Compound, Symmetry, Theory, Distance to the next valence band of its spin [eV]
monoclinic Ra2Cu2PuSe5, "C2/m, no. 12", r2SCAN+rVV10, 0.01
KCrHfS4, P2/m, r2SCAN, 0.15
hexagonal FrCoCl3, "P63/mmc, no. 194", r2SCAN+U+rVV10, 0.00
cubic Ba2AgTaO6, "Fm-3m, no. 225", r2SCAN, 0.00